Calculated properties

## orthorhombic AlGaPtSc in Amm2, #38
r²SCAN results
volume: 17.1 Å3/atom

## antifluorite dicalcium stannide
r2SCAN+rVV10 results
volume: 35.4 Å3/atom

## rhombohedral HoNaO$_{2}$ in R$\bar{3}$m, #166
PET-OMat-S (machine-learned potential) results
volume: 14.0 Å3/atom

## tetragonal Zn$_{2}$PtBaSi in I4mm, #107
optB88-vdW results
volume: 21.1 Å3/atom

## orthorhombic Ce$_{2}$O$_{2}$Cl$_{5}$ in Cmmm, #65, under biaxial strain of -1.5% in the (010) plane
r²SCAN results
volume: 26.5 Å3/atom

## tetragonal BiSc$_{2}$ in P4/nmm, #129
r²SCAN results
volume: 24.5 Å3/atom

## Ba2ZrSe2S2 in I4/mmm
r2SCAN+rVV10 results
volume: 28.9 Å3/atom

## tetragonal IrLaMgGe$_{2}$ in I$\bar{4}$m2, #119
PBEsol results
volume: 19.2 Å3/atom

## rhombohedral KGe$_{2}$Si$_{5}$Sb in R3m, #160
r2SCAN+rVV10 results
volume: 23.9 Å3/atom

## tetragonal PdMoTi$_{2}$ in P4/mmm, #123
MACE-MPA-0 (machine-learned potential) results
volume: 15.9 Å3/atom

## orthorhombic Zn$_{6}$Pd$_{3}$TiZr$_{2}$ in Imm2, #44
SevenNet-0 (machine-learned potential) results
volume: 16.0 Å3/atom

## monoclinic PbTl$_{2}$K$_{2}$Cl$_{6}$ in C2/m, #12
r2SCAN+rVV10 results
volume: 33.0 Å3/atom